DFT results

According to r²SCAN+rVV10 with HSE06 band edges, Ge_S in monoclinic PdGeS3 [#12] (4i site at (0.42, 0, 0.71)) (remark: further charges may be stable) has a ZPL (e⁻ capture at q = +1) of 1.53 eV, a Franck–Condon shift for electron capture at charge +1 of 0.59 eV, an average vibrational quantum for electron capture by a centre of charge +1 of 18 meV, a lower-bound Huang-Rhys factor for capture of an electron by the defect with charge +1 of 32.6, a classical NMP barrier (e⁻ capture, initial charge state +1) of 0.38 eV and a peak photon energy emitted if electron capture by the +1 charge state is radiative of 0.94 eV. At the r²SCAN with HSE06 band edges level, O_i in triclinic Pb2B2O5 [#1] (remark: further charges may be stable) shows a ZPL (e⁻ capture at q = -1) of 1.92 eV, a Franck–Condon shift for electron capture at charge -1 of 1.10 eV, a peak photon energy emitted if electron capture by the -1 charge state is radiative of 0.82 eV and an emission FWHM at 300 K for electron capture in charge state -1 of 0.65 eV. At the r²SCAN+rVV10 with HSE06 band edges level, V_Sb in tetragonal ordered AlSb0.5As0.5 [#122] (remark: further charges may be stable) shows a ZPL (e⁻ capture at q = 0) of 0.92 eV, a Franck–Condon shift for electron capture at charge 0 of 0.47 eV, an average vibrational quantum for electron capture by a centre of charge 0 of 21 meV, a lower-bound Huang-Rhys factor for capture of an electron by the defect with charge 0 of 22.8, a classical NMP barrier (e⁻ capture, initial charge state 0) of 0.11 eV and a peak photon energy emitted if electron capture by the 0 charge state is radiative of 0.45 eV. According to r²SCAN with HSE06 band edges, Cl_O in edgarbaileyite (Hg6Si2O7) (crystallographic position 8j, x/a = 0.19, y/b = 0.18, z/c = 0.26) has a zero-phonon line for hole capture in charge state -1 of 1.68 eV, a lattice reorganization energy λ (h⁺ capture, initial q = -1) of 0.32 eV, an average phonon energy for hole capture in charge state -1 of 32 meV, a classical barrier ΔE_b for non-radiative hole capture in the -1 charge state of 1.45 eV, a free-to-bound emission peak (radiative hole capture, initial q = -1) of 1.36 eV and an emission linewidth at 300 K for hole capture by the -1 charge state of 0.32 eV. At the r²SCAN with HSE06 band edges level, K on Ba's site in Ba3In2O6 [I4/mmm] (site 4e at 0 0 0.18) (remark: further charges may be stable) shows a ZPL (e⁻ capture at q = 0) of 1.69 eV, a Franck–Condon shift for electron capture at charge 0 of 0.74 eV, an average vibrational quantum for electron capture by a centre of charge 0 of 42 meV, a lower-bound Huang-Rhys factor for capture of an electron by the defect with charge 0 of 17.6, a classical NMP barrier (e⁻ capture, initial charge state 0) of 0.30 eV and a peak photon energy emitted if electron capture by the 0 charge state is radiative of 0.95 eV. At the r²SCAN with HSE06 band edges level, O_N in rhombohedral CaCN2 (calcium cyanamide) [#166] (remark: further charges may be stable) shows a zero-phonon line for hole capture in charge state 0 of 2.96 eV and a classical barrier ΔE_b for non-radiative hole capture in the 0 charge state of 0.02 eV. At the r²SCAN with HSE06 band edges level, Li_i in δ-uranium trioxide (remark: The perfect crystal gains by a distortion that a defect or a carrier set off in another calculation, so it is probably unstable at 0 K, and these numbers are for the undistorted form) shows a zero-phonon line for hole capture in charge state 0 of 2.45 eV, a lattice reorganization energy λ (h⁺ capture, initial q = 0) of 0.43 eV, an average phonon energy for hole capture in charge state 0 of 96 meV, a lower bound to the Huang-Rhys S factor for hole capture at a centre in charge state 0 of 4.5, a classical barrier ΔE_b for non-radiative hole capture in the 0 charge state of 2.40 eV and a free-to-bound emission peak (radiative hole capture, initial q = 0) of 2.03 eV. According to r²SCAN with HSE06 band edges, interstitial Se in YAgSe2 [P212121] (remark: further charges may be stable) has a zero-phonon line for hole capture in charge state -1 of 1.43 eV, a lattice reorganization energy λ (h⁺ capture, initial q = -1) of 0.84 eV, an average phonon energy for hole capture in charge state -1 of 17 meV, a lower bound to the Huang-Rhys S factor for hole capture at a centre in charge state -1 of 49.9, a classical barrier ΔE_b for non-radiative hole capture in the -1 charge state of 0.11 eV and a free-to-bound emission peak (radiative hole capture, initial q = -1) of 0.59 eV. At the r²SCAN with HSE06 band edges level, Al_Be in tetragonal Ag2BeSiS4 [#82] shows a zero-phonon line for hole capture in charge state -1 of 2.91 eV, a lattice reorganization energy λ (h⁺ capture, initial q = -1) of 0.53 eV, an average phonon energy for hole capture in charge state -1 of 30 meV, a lower bound to the Huang-Rhys S factor for hole capture at a centre in charge state -1 of 18.0, a classical barrier ΔE_b for non-radiative hole capture in the -1 charge state of 2.64 eV and a free-to-bound emission peak (radiative hole capture, initial q = -1) of 2.38 eV. According to r²SCAN+rVV10 with HSE06 band edges, S vacancy in Ag2CdSnS4 [I-42m] has a zero-phonon line for hole capture in charge state +1 of 0.73 eV, a lattice reorganization energy λ (h⁺ capture, initial q = +1) of 0.23 eV, an average phonon energy for hole capture in charge state +1 of 21 meV, a lower bound to the Huang-Rhys S factor for hole capture at a centre in charge state +1 of 10.6, a classical barrier ΔE_b for non-radiative hole capture in the +1 charge state of 0.27 eV and a free-to-bound emission peak (radiative hole capture, initial q = +1) of 0.50 eV. At the r²SCAN with HSE06 band edges level, S on In's site in Sc3InS6 [R3] shows a ZPL (e⁻ capture at q = 0) of 1.43 eV, a Franck–Condon shift for electron capture at charge 0 of 0.65 eV, an average vibrational quantum for electron capture by a centre of charge 0 of 23 meV, a lower-bound Huang-Rhys factor for capture of an electron by the defect with charge 0 of 28.8, a classical NMP barrier (e⁻ capture, initial charge state 0) of 0.23 eV and a peak photon energy emitted if electron capture by the 0 charge state is radiative of 0.78 eV. At the r²SCAN with HSE06 band edges level, C_O in monoclinic yttrium oxide [#12] (Wyckoff position 2a (0, 0, 0)) shows a zero-phonon line for hole capture in charge state -1 of 2.92 eV, a lattice reorganization energy λ (h⁺ capture, initial q = -1) of 0.91 eV, an average phonon energy for hole capture in charge state -1 of 49 meV, a lower bound to the Huang-Rhys S factor for hole capture at a centre in charge state -1 of 18.5, a classical barrier ΔE_b for non-radiative hole capture in the -1 charge state of 1.10 eV and a free-to-bound emission peak (radiative hole capture, initial q = -1) of 2.01 eV.